1. strontium magnesium diphosphate (space group P2_1/c, no. 14), 300 K: DFT (r2SCAN) cubic forces at classical thermal displacements percent of harmonic 14, four phonon percent of heat carrying phonons scattering 13, tunnelling percent of conductivity 20
2. AlMnO5Y (space group Pbam, no. 55), 300 K: r²SCAN+U cubic forces at classical thermal displacements percent of harmonic 13, four phonon percent of heat carrying phonons scattering 3, tunnelling percent of conductivity 4